First-principles data

Task: estimate the PBEsol, with HSE06's band energies result for AgAl2AsTe2 (space group I-4m2) (carriers: holes).
Answer: hole mobility from full matrix elements, along the best axis 350 cm²/(V s), hole mobility in the basal plane, where the crystal is tetragonal, trigonal or hexagonal 350 cm²/(V s), hole mobility along c, where the crystal is tetragonal, trigonal or hexagonal 220 cm²/(V s), weighted hole mobility, the mobility times the density-of-states mass to the power 3/2 80 cm²/(V s), momentum relaxation time of holes 90 fs and size of the Seebeck coefficient with 10¹⁸ holes per cm³, by that model 340 μV/K

Task: estimate the PBEsol, with HSE06's band energies result for LiTaIrIn (space group F-43m) (carriers: holes).
Answer: hole mobility from full matrix elements, along the best axis 86 cm²/(V s), weighted hole mobility, the mobility times the density-of-states mass to the power 3/2 250 cm²/(V s), momentum relaxation time of holes 36 fs, size of the Seebeck coefficient with 10¹⁸ holes per cm³, by that model 570 μV/K, acoustic phonons' share of the holes' resistance, to the nearest 5% 10 % and holes' density-of-states mass on HSE06's bands 2.06 mₑ